Computed values

r2SCAN+rVV10 shifted to the HSE06 gap run on monoclinic Pb2CdO2Cl2 (C2/m) finished: direct optical absorption onset E_onset at 1 μm⁻¹ = 3.51 eV, calculated absorption edge offset above Eg = 0.17 eV, direct optical absorption onset E_onset at 10 μm⁻¹ = 4.52 eV, α_dir(589 nm) = 0.00 per μm, ideal PCE at 0.5 μm absorber thickness (direct transitions only) = 1.1 %
r2SCAN shifted to the HSE06 gap run on monoclinic BaCuF5 (C2/m) finished: direct optical absorption onset E_onset at 1 μm⁻¹ = 3.32 eV, calculated absorption edge offset above Eg = 0.07 eV, direct optical absorption onset E_onset at 10 μm⁻¹ = 3.96 eV, α_dir(589 nm) = 0.00 per μm, ideal PCE at 0.5 μm absorber thickness (direct transitions only) = 1.3 %
r2SCAN+rVV10 shifted to the HSE06 gap run on C12H12BN8Tl (P-1) finished: direct optical absorption onset E_onset at 1 μm⁻¹ = 5.26 eV, calculated absorption edge offset above Eg = 0.06 eV, direct optical absorption onset E_onset at 10 μm⁻¹ = 5.37 eV, α_dir(589 nm) = 0.00 per μm, ideal PCE at 0.5 μm absorber thickness (direct transitions only) = 0.0 %
r2SCAN+rVV10 shifted to the HSE06 gap run on monoclinic C10H15NO2S (P21) finished: direct optical absorption onset E_onset at 1 μm⁻¹ = 4.30 eV, calculated absorption edge offset above Eg = 0.01 eV, direct optical absorption onset E_onset at 10 μm⁻¹ = 4.69 eV, α_dir(589 nm) = 0.00 per μm, ideal PCE at 0.5 μm absorber thickness (direct transitions only) = 0.0 %
r2SCAN+rVV10 shifted to the HSE06 gap run on orthorhombic Pa2OBr8 (Immm) finished: direct optical absorption onset E_onset at 1 μm⁻¹ = 3.29 eV, calculated absorption edge offset above Eg = 0.06 eV, direct optical absorption onset E_onset at 10 μm⁻¹ = 3.54 eV, α_dir(589 nm) = 0.00 per μm, ideal PCE at 0.5 μm absorber thickness (direct transitions only) = 2.3 %
r2SCAN+rVV10 shifted to the HSE06 gap run on triclinic C24H26N2O18 (P-1) finished: direct optical absorption onset E_onset at 1 μm⁻¹ = 4.23 eV, calculated absorption edge offset above Eg = 0.04 eV, direct optical absorption onset E_onset at 10 μm⁻¹ = 4.34 eV, α_dir(589 nm) = 0.00 per μm, ideal PCE at 0.5 μm absorber thickness (direct transitions only) = 0.0 %
r2SCAN shifted to the HSE06 gap + spin-orbit coupling run on Ca7H12At2 (P-6) finished: direct optical absorption onset E_onset at 1 μm⁻¹ = 3.98 eV, calculated absorption edge offset above Eg = 0.64 eV, direct optical absorption onset E_onset at 10 μm⁻¹ = 4.27 eV, α_dir(589 nm) = 0.00 per μm, ideal PCE at 0.5 μm absorber thickness (direct transitions only) = 0.0 %
r2SCAN+rVV10 shifted to the HSE06 gap run on monoclinic Cs3Ca2PaS6 (C2/m) finished: direct optical absorption onset E_onset at 1 μm⁻¹ = 3.55 eV, calculated absorption edge offset above Eg = 0.07 eV, direct optical absorption onset E_onset at 10 μm⁻¹ = 3.84 eV, α_dir(589 nm) = 0.00 per μm, ideal PCE at 0.5 μm absorber thickness (direct transitions only) = 0.8 %
r2SCAN shifted to the HSE06 gap + spin-orbit coupling run on orthorhombic Ca2BiO2(AsO4) (Cmc21) finished: direct optical absorption onset E_onset at 1 μm⁻¹ = 4.57 eV, calculated absorption edge offset above Eg = 0.39 eV, direct optical absorption onset E_onset at 10 μm⁻¹ = 5.20 eV, α_dir(589 nm) = 0.00 per μm, ideal PCE at 0.5 μm absorber thickness (direct transitions only) = 0.0 %
r2SCAN shifted to the HSE06 gap run on Gd5Y3O12 (I212121) finished: direct optical absorption onset E_onset at 1 μm⁻¹ = 5.38 eV, calculated absorption edge offset above Eg = 0.08 eV, direct optical absorption onset E_onset at 10 μm⁻¹ = 6.12 eV, α_dir(589 nm) = 0.00 per μm, ideal PCE at 0.5 μm absorber thickness (direct transitions only) = 0.0 %
r2SCAN shifted to the HSE06 gap run on trigonal PbPa2O6 (P-3m1) finished: direct optical absorption onset E_onset at 1 μm⁻¹ = 3.82 eV, calculated absorption edge offset above Eg = 0.02 eV, direct optical absorption onset E_onset at 10 μm⁻¹ = 4.50 eV, α_dir(589 nm) = 0.00 per μm, ideal PCE at 0.5 μm absorber thickness (direct transitions only) = 0.2 %
r2SCAN shifted to the HSE06 gap run on KAlO2 (Pbca) finished: direct optical absorption onset E_onset at 1 μm⁻¹ = 6.77 eV, calculated absorption edge offset above Eg = 0.90 eV, direct optical absorption onset E_onset at 10 μm⁻¹ = 7.33 eV, α_dir(589 nm) = 0.00 per μm, ideal PCE at 0.5 μm absorber thickness (direct transitions only) = 0.0 %